Calculated properties

## C16H12BrNO5S (P-1)
r2SCAN+rVV10 results
convex hull distance ΔE_hull: 287 meV per atom
cohesive energy: 5.09 eV/atom
ρ_calc: 1.80 g/cm^3